Simulation summary

| Compound | Space group | System | Functional | Remark | Result | experiment |
|---|---|---|---|---|---|---|
| Ge(SO3)2(1 0 -1) surface | P21/c, no. 14 | O-terminated, with O and O beneath, from the bulk band edges | HSE06 | - | surface electron affinity 4.16 eV | - |
| CoIrPt14 | Amm2, no. 38 | 193Ir Mössbauer spectrum | r2SCAN | - | isomeric shift of iridium referred to Ir metal -0.48 mm/s | - |
| Ra2InPaO6(1 1 1) surface | Fm-3m, no. 225 | - | r2SCAN | may be polar | surface energy 1.67 J m⁻² | - |
| TlAgSe | Pnma | - | r²SCAN+rVV10 | - | shear modulus 14 GPa; tensile modulus 39 GPa | - |
| ZrNiAl-type LaPdSn | - | - | PBEsol with spin–orbit coupling | - | resistivity temperature coefficient α at 300 K 0.34 % per K; volume resistivity at 77 K 9.5 uOhm cm; resistivity of a 8 nm nanowire along the most favorable of the three axes at 300 K 38 uOhm cm; current-weighted carrier mean free path ℓ (300 K) 12 nm; transport relaxation time τ_tr (Drude model, 300 K) 25 fs; κ_e (Wiedemann–Franz, 300 K) 16 W m-1 K-1 | - |
| SrHfGe2O7 | C2 | at 300 K | r2SCAN | - | cubic force at classical thermal amplitudes (% of harmonic) 15; 100 × τ_4ph⁻¹/τ_total⁻¹ for heat-carrying modes 14; off-diagonal contribution to lattice thermal conductivity in percent 10 | - |
| RhPdPtSb | P4/nmm, no. 129 | 121Sb Mössbauer spectrum | r2SCAN | - | δ_IS (Sb, rel. to InSb) 2.59 mm/s; nuclear quadrupole coupling constant of antimony 0.25 mm/s; main component V_zz of the EFG tensor at Sb -0.58 ×10²¹ V/m²; EFG asymmetry (Sb) 0.00 | - |
| hcp Ni | P63/mmc | at 600 K | r2SCAN | metallic, and in good metals electrons carry most of the heat; by PBEsol, their part is 310 W/(m K) at 300 K; the lattice part leaves out scattering by electrons, so may be too high | a-axis lattice thermal conductivity 9.7 W m-1 K-1; κ_lat (b axis) 9.7 W m-1 K-1; LTC along the c-axis 7.0 W m-1 K-1 | - |
| Sc3Mg3In2 | Pmmm | - | r2SCAN | - | mean atomic volume 22.3 Å3/atom | - |
| BaVP | P4/nmm, no. 129 | - | r²SCAN+rVV10 | - | elastic stiffness constant C11 72.7 GPa; elastic stiffness constant C12 33.2 GPa; elastic stiffness constant C13 13.5 GPa; elastic stiffness constant C33 50.0 GPa; elastic stiffness constant C44 3.7 GPa; elastic stiffness constant C66 45.7 GPa | - |
| NiAs-type nickel monosulfide | - | - | vdW-DF3-opt2 | - | Ni spin magnetic moment m_s 0.00 μ_B | ordered moment 1.5 μB (B8, for Ni, 0 K) |
| ordered W0.75Mo0.25Te0.5Se1.5 | P-6m2, no. 187 | - | r²SCAN+rVV10 | - | lattice vibrational free energy at 50 K 33 meV/atom; lattice vibrational free energy at 100 K 30 meV/atom; lattice vibrational free energy at 200 K 13 meV/atom; lattice vibrational free energy at 298 K -15 meV/atom; lattice vibrational free energy at 600 K -144 meV/atom; lattice vibrational free energy at 1000 K -373 meV/atom | - |
| La3AgZn8 | R3m | - | r2SCAN | - | absorption cross section per unit volume of a small sphere in water from 400 to 700 nm 14 μm²/μm³; absorption cross section per unit volume of a small sphere in water from 700 to 1350 nm 3.5 μm²/μm³ | - |
| Be4Se3O | P-43m | on the lattice of Be4S3O | AM05 | without LO-TO splitting | highest phonon wavenumber at q = 0 (without LO–TO splitting) 747 cm-1 | - |
| Y2Pt2In | P4/mbm, no. 127 | - | r2SCAN | - | ħω_max 24 meV | - |
| WTiPt2 | Cmmm, no. 65 | - | rSCAN | - | mean atomic volume 15.2 Å3/atom | - |
| Ni2CuAuN | P4/mmm | - | r2SCAN | - | main component V_zz of the EFG tensor at Ni 5.62 ×10²¹ V/m²; EFG asymmetry (Ni) 0.04; abs(C_Q) for Ni 22.0 MHz; highest NQR transition frequency for Ni 11.0 MHz; main component V_zz of the EFG tensor at Cu 1.97 ×10²¹ V/m²; EFG asymmetry (Cu) 0.00 | - |
| Rb3K3CrCl8 | C2/m | - | r²SCAN+U+rVV10 | - | electron DOS mass m_de 5.8 m_e; conduction-band effective DOS at 300 K 3.5e+20 per cm³; energy separation to the next conduction band of the same spin 1.13 eV; energy of the opposite-spin conduction band minimum above the CBM 1.34 eV; hole effective mass 40 m_e; hole DOS effective mass 9.6 m_e | - |
| thallium fluoride (100) covered by scandium diboride (11-20) | - | - | r²SCAN+rVV10 | this method failed a lab check: work of separation | work of separation (WoS) 0.896 J m⁻² | - |
| Ti3CuAl2N | Fd-3m, no. 227 | - | r2SCAN | - | main component V_zz of the EFG tensor at Ti -4.41 ×10²¹ V/m²; EFG asymmetry (Ti) 0.12; abs(C_Q) for Ti 26.3 MHz; highest NQR transition frequency for Ti 5.64 MHz; main component V_zz of the EFG tensor at Cu 0.74 ×10²¹ V/m²; EFG asymmetry (Cu) 0.00 | - |
| Cs3LaAc2Te6 | C2/m, no. 12 | - | r²SCAN+rVV10 shifted to the HSE06 gap | - | n(589 nm, E ⊥ ab) 2.45; refractive index n along [010] at λ = 589 nm 2.61; refractive index for 589 nm light polarised parallel to the a-axis 2.61 | - |
| BaPt(PO4)2 | C2/m | - | r2SCAN | - | Fröhlich α (electrons) 4.85; conduction-band polaron binding energy 230 meV; mean polar LO phonon energy 44 meV | - |
| Y6Te2S | C2/m, no. 12 | - | r²SCAN+rVV10 | - | elastic stiffness constant C44 52.9 GPa; elastic stiffness constant C55 25.2 GPa; elastic stiffness constant C66 57.5 GPa; elastic stiffness constant C15 -7.2 GPa; elastic stiffness constant C25 -6.1 GPa; elastic stiffness constant C35 10.4 GPa | - |
| Mg2PdTe2(1 0 1) surface | I-42d, no. 122 | - | r2SCAN | - | surface energy 0.53 J m⁻² | - |
| Na3Pu2TaN6 | C2/m, no. 12 | - | r2SCAN | - | distance between the nearest tantalum and nitrogen atoms 2.10 Å; distance between the nearest plutonium and nitrogen atoms 2.17 Å; distance between the nearest sodium and nitrogen atoms 2.54 Å | - |
| tantalum oxynitride (100) covered by silica(001) (P41212) | - | - | r²SCAN+rVV10 | - | work of separation (WoS) 2.93 J m⁻²; shortest nearest-neighbour distance across the interface 1.65 Å; interfacial dipole 1.10 eV | - |
| Sr3Sc2Ge3O12 | Ia-3d, no. 230 | temperature: 300, mass of: Sr, mass: 40.1 | Boltzmann equation in PET-MAD, on a structure that the potential relaxed and DFT didn't, with Sr's mass set to 40.1 | - | orientationally averaged κ_ph at T = 300 K from the BTE with a machine-learned force field and an artificial mass for one element 7.80 W m-1 K-1; lattice thermal conductivity along the most conductive direction at 300 K from the Boltzmann transport equation (machine-learned potential, atomic mass of one element changed) 7.80 W m-1 K-1; lowest directional κ_L at 300 K from the phonon Boltzmann transport equation using a machine-learning interatomic potential, with one element's mass modified 7.80 W m-1 K-1; κ_lat anisotropy (max/min) at 300 K from the phonon BTE using an ML potential, with mass substitution on one element 1.00; directionally averaged lattice thermal conductivity of the isotopically pure crystal at 300 K from the Boltzmann transport equation using a machine-learned interatomic potential, with a modified mass for one element 7.85 W m-1 K-1; mean relative phonon linewidth at 300 K (BTE, machine-learning potential, one element's mass changed) 1.16 % | - |
| Rb4RhO5 | I4, no. 79 | - | r2SCAN | - | effective hole mass parallel to the ab plane 47 m_e | - |
| Fm-3m Pd(111) on Pna21 BeSiN2(100) | - | - | r²SCAN+rVV10 with HSE06 band edges | this method failed a lab check: a barrier's change between two metals on one substrate | n-type SBH 4.07 eV; p-type SBH 2.43 eV | - |
| 2H-germanium | - | - | GFN1-xTB (tight binding) | - | lowest optical phonon frequency at Γ (imaginary shown as negative) 48.75 cm-1 | - |
| Sr5Cu | Cm, no. 8 | - | r2SCAN | - | distance between the nearest strontium and copper atoms 3.10 Å; nearest-neighbour Sr–Sr distance 3.95 Å | - |
| SrHfO3 | P4/mbm | electrons | r²SCAN with spin–orbit coupling | - | largest ratio of power factor to scattering time at 300 K 5.8 ×10¹⁰ W/(m K² s); largest ratio of power factor to scattering time at 600 K 20 ×10¹⁰ W/(m K² s); largest ratio of power factor to scattering time at 900 K 39 ×10¹⁰ W/(m K² s) | - |